Computed values

At the r²SCAN level, BaRh2Si2 in P21/c shows a minimum rhodium–silicon bond distance d_min of 2.32 Å and a minimum barium–rhodium bond distance d_min of 3.21 Å.

At the r²SCAN level, CsKF3 in P21/m shows a distance between nearest fluorine atoms of 1.95 Å, a minimum potassium–fluorine bond distance d_min of 2.60 Å and a minimum cesium–fluorine bond distance d_min of 2.90 Å.

According to r²SCAN+rVV10, P2S7 in P-1 has a minimum phosphorus–sulfur bond distance d_min of 1.92 Å and a distance between nearest sulfur atoms of 2.05 Å.

At the r²SCAN level, RbPt2F11 in Ibam shows a minimum platinum–fluorine bond distance d_min of 1.88 Å and a minimum rubidium–fluorine bond distance d_min of 2.92 Å.

According to r²SCAN, Sc3InO2 in Pmmn has a minimum scandium–oxygen bond distance d_min of 2.02 Å and a minimum scandium–indium bond distance d_min of 3.05 Å.

According to r²SCAN+rVV10, KRuBr6 in F-43m has a minimum ruthenium–bromine bond distance d_min of 2.47 Å and a minimum potassium–bromine bond distance d_min of 3.59 Å.

At the r²SCAN+rVV10 level, TlHgBr2F in P21/m shows a minimum mercury–fluorine bond distance d_min of 2.29 Å, a minimum thallium–fluorine bond distance d_min of 2.61 Å and a minimum mercury–bromine bond distance d_min of 2.69 Å.

According to r²SCAN, Fe2Si3 in P-4c2 has a minimum iron–silicon bond distance d_min of 2.18 Å.